Computed values

| Crystal | Symmetry | Method | Result |
|---|---|---|---|
| Sr2SnSe4 | Ama2, no. 40 | r2SCAN+rVV10 | unit cell volume 843.1 Å³; number of atoms in the cell 28 |
| Sc2InAl2N5 | P-1, no. 2 | PBEsol | volume of the unit cell 208.7 Å³; number of atoms in the cell 20 |
| ordered InAs0.75P0.25 | P-43m, no. 215 | GFN1-xTB (tight binding) | cell volume (8 atoms) 221.2 Å³ |
| Sb2SeS2 | Pnma, no. 62 | r2SCAN+rVV10 | unit-cell volume (Z = 4) 508.6 Å³; volume per atom 25.43 Å³ |